Calculated properties

When Al (P6/mmm) is calculated with HSE06, the calculated band gap is 0.00 eV. Experiment gives Al (Fm-3m) a band gap of 0 eV (a metal, no gap).

We ran HSE06 on CdZn5Se3S3 (Pmm2) and found that its calculated band gap is 2.12 eV.

We ran HSE06 on LiBC4N4 (P-43m) and found that its calculated band gap is 8.03 eV.

We ran r2SCAN on GaAu₃ (Cmcm) and found that its calculated band gap is 0.00 eV.